{"formula": "cubic Ti3Pd", "sg": "Pm-3n, No. 223", "xc": "r2SCAN", "mean atomic spin moment of titanium including its induced spin density [μ_B]": 0.56}
{"formula": "SrCa3O4", "sg": "Pm-3m", "xc": "HISS+SOC", "calculated lowest direct bandgap [eV]": 5.835}
{"formula": "CdI2-type NiO2", "xc": "LDA+U", "direction-averaged hole mass mh (harmonic mean) [m₀]": 2.314}
{"formula": "orthorhombic Ti5Co6Pd", "sg": "Cmmm, No. 65", "xc": "r2SCAN", "V/N [Å³/atom]": 13}